r²SCAN+rVV10 predicts that a neutral Te-site vacancy in HfGeTe4 (Cmc2_1) (Wyckoff 4a, (x, y, z) = (0, 0.48, 0.47), Te-rich chemical potentials) has a unrelaxed formation energy of 1.23 eV and a change of net moment of 0.0 μB.